First-principles data

formula & symmetry & functional & result \\
\hline
FeNi$_{6}$Pt & No. 123 & r2SCAN & magnitude of m$_{s}$(Fe) with SOC 3.17 μ_B; magnitude of m$_{s}$(Ni) with SOC 0.82 μ_B; magnitude of m$_{s}$(Pt) with SOC 0.28 μ_B; total m$_{s}$ (with SOC) 7.90 μB per formula unit \\
MnAu$_{2}$F$_{8}$ & No. 14 & r2SCAN+U & magnitude of m$_{s}$(Mn) with SOC 4.18 μ_B \\
CoNiPt14 & Amm2 & r2SCAN & magnitude of m$_{s}$(Co) with SOC 2.33 μ_B; magnitude of m$_{s}$(Ni) with SOC 1.11 μ_B; total m$_{s}$ (with SOC) 6.33 μB per formula unit \\
FeGeOTe & Pbcm & r2SCAN+rVV10 & magnitude of m$_{s}$(Fe) with SOC 3.23 μ_B \\
Rb$_{2}$PaCl$_{4}$F$_{2}$ & No. 12 & r2SCAN+rVV10 & magnitude of m$_{s}$(Pa) with SOC 0.71 μ_B; total m$_{s}$ (with SOC) 0.94 μB per formula unit \\
Ba4FePu3O12 & P-1 & r2SCAN+U & magnitude of m$_{s}$(Fe) with SOC 4.01 μ_B; total m$_{s}$ (with SOC) 7.84 μB per formula unit \\
Tl₃Cr₂UTe₆ & C2/m & r2SCAN+rVV10 & magnitude of m$_{s}$(Cr) with SOC 3.45 μ_B; magnitude of m$_{s}$(U) with SOC 2.25 μ_B; total m$_{s}$ (with SOC) 8.91 μB per formula unit \\
Sr11Ir4O24 & I41/a & r2SCAN & magnitude of m$_{s}$(O) with SOC 0.13 μ_B; total m$_{s}$ (with SOC) 3.97 μB per formula unit \\